Simulation summary

rev-vdW-DF2 predicts that Ti2CSb (P6_3/mmc, No. 194) has a unit cell volume (Z = 2) of 118.9 Å³.